Computed values

When ordered Sr0.5Ca0.5F2 (Pmc21, No. 26) is calculated with r2SCAN, the D_calc is 4.17 g/cm³ and the cohesive energy of the solid is 5.43 eV atom⁻¹.
We ran r2SCAN on TlAu(CN)4 (C2/m) and found that its D_calc is 4.04 g/cm³, its energy relative to competing phases is 507 meV/atom and its cohesive energy of the solid is 5.02 eV atom⁻¹.
We ran r²SCAN+D4 on SiIBr2 (C2/m, No. 12) and found that its D_calc is 3.47 g/cm³ and its energy relative to competing phases is 12 meV/atom.
We ran PBE on LiPt3 (Pm-3m) and found that its D_calc is 16.83 g/cm³, its energy relative to competing phases is -48 meV/atom, its cohesive energy of the solid is 4.98 eV atom⁻¹ and its total density of states (TDOS) at EF is 0.57 per eV per atom.
We ran r2SCAN on TiV2C2 (R-3m, No. 166) and found that its D_calc is 5.46 g/cm³, its energy relative to competing phases is 8 meV/atom, its cohesive energy of the solid is 6.59 eV atom⁻¹ and its total density of states (TDOS) at EF is 0.29 per eV per atom.
When sodium lanthanum sulfide (P21/c, No. 14) is calculated with r2SCAN, the D_calc is 3.95 g/cm³ and the cohesive energy of the solid is 4.76 eV atom⁻¹.
We ran r²SCAN+U+rVV10 on KMnWBr6 (Cm, No. 8) and found that its D_calc is 4.39 g/cm³.
When Cs2LiMn3Cl12 (C2/m, No. 12) is calculated with r²SCAN+U+rVV10, the D_calc is 2.93 g/cm³ and the energy relative to competing phases is 95 meV/atom.